rhombohedral Pb7Mn2Si6O21 (R32) by r2SCAN => bulk modulus 55 GPa
Cs2RbCo(CN)6 (P21/c) by r2SCAN => electrons per atom (filled shells, C 2p) 2.5, band centre from the valence band top (filled shells, C 2p) -2.66 eV, electrons per atom (filled shells, N 2p) 3.7, band centre from the valence band top (filled shells, N 2p) -1.85 eV
C2/c Ta2O5(111) on I41/a CaZnF4(112) by r²SCAN+rVV10 with HSE06 band edges => valence offset (film less substrate) 2.58 eV, conduction offset (film less substrate) -0.56 eV
tetragonal Ca3BeN2O (P4/mmm) by TM => electron effective mass 0.34 electron masses